DFT results

Formula, Symmetry, Case, Functional, Remark, Density of states within about 0.2 eV of the Fermi level [states/eV per atom]
PdPtZrMg, "F-43m, cubic", "(110) slab, 11.4 Å thick film", rMS-RPBEl, doubtful, 0.614
Al3Pt2Ir, "Cmmm, orthorhombic", lattice fixed to that of IrCu2Al3, r2SCAN+rVV10, -, 0.415